Q: What does DFT (r2SCAN) give for a random solid solution of Ta2B0.25Co0.75 [I4/mcm, no. 140]?
A: The V/N is 15 A^3/atom.